DFT results

## SrCuGaGe2 [I-4m2]
r2SCAN results
interband imaginary permittivity ε″ at 3 eV: 15
interband imaginary permittivity ε″ at 5 eV: 7.9

## InRhY2 [P4/mmm, No. 123]
r2SCAN results
interband imaginary permittivity ε″ at 0.5 eV: 42
interband imaginary permittivity ε″ at 0.75 eV: 32
interband imaginary permittivity ε″ at 1 eV: 36
interband imaginary permittivity ε″ at 1.25 eV: 24
interband imaginary permittivity ε″ at 1.5 eV: 16
interband imaginary permittivity ε″ at 2 eV: 13

## In2YSr [P4/mmm, No. 123]
r2SCAN results
interband imaginary permittivity ε″ at 3 eV: 7.9
interband imaginary permittivity ε″ at 5 eV: 3.9

## AlTa4SiC2 [P-6m2, No. 187]
r2SCAN results
interband imaginary permittivity ε″ at 3 eV: 16
interband imaginary permittivity ε″ at 5 eV: 9.8

## PdRuZr6 [I4/mmm, No. 139]
r2SCAN results
interband imaginary permittivity ε″ at 3 eV: 16
interband imaginary permittivity ε″ at 5 eV: 9.9

## Hg2La3 [I4/mmm, No. 139]
r2SCAN results
interband imaginary permittivity ε″ at 3 eV: 7.5
interband imaginary permittivity ε″ at 5 eV: 4.1

## Sn4Mg7La3 [C2/m, No. 12]
r2SCAN results
interband imaginary permittivity ε″ at 0.5 eV: 51
interband imaginary permittivity ε″ at 0.75 eV: 34
interband imaginary permittivity ε″ at 1 eV: 32
interband imaginary permittivity ε″ at 1.25 eV: 28
interband imaginary permittivity ε″ at 1.5 eV: 25
interband imaginary permittivity ε″ at 2 eV: 22

## Nb3Ag2AsS6 [Amm2, No. 38]
r2SCAN results
interband imaginary permittivity ε″ at 0.5 eV: 22
interband imaginary permittivity ε″ at 0.75 eV: 10
interband imaginary permittivity ε″ at 1 eV: 5.2
interband imaginary permittivity ε″ at 1.25 eV: 2.3
interband imaginary permittivity ε″ at 1.5 eV: 0.74
interband imaginary permittivity ε″ at 2 eV: 8.0